Simulation summary

a learned potential, harmonic, on a structure that the potential relaxed and DFT didn't predicts that Ti3Ru2Ir3CuGe in R3m (element: Ge) has a ratio of the lowest phonon gap's upper edge to its lower (1 if there is no gap) by a learned potential of 1.09, a zero-point energy by a learned potential of 36.6 meV per atom, a vibrational entropy at 298 K by a learned potential of 293 J/(mol K), a mean frequency of Ge's vibrations by a learned potential of 190 cm⁻¹ and a root-mean-square displacement of Ge along one axis at 298 K by a learned potential of 0.062 Å.